Simulation summary

[DFT-r2SCAN] ordered Zr0.5Ti0.5Cr2 (space group F-43m): field gradient Vzz (Zr) = 2.67 ×10²¹ V/m², field gradient's asymmetry (Zr) = 0.10, quadrupole coupling size (Zr) = 11.4 MHz, highest NQR line (Zr) = 3.40 MHz, field gradient Vzz (Ti) = -1.32 ×10²¹ V/m², field gradient's asymmetry (Ti) = 0.23
[DFT-r2SCAN] Y4Co4Ga (space group C2/m): bulk modulus = 79 GPa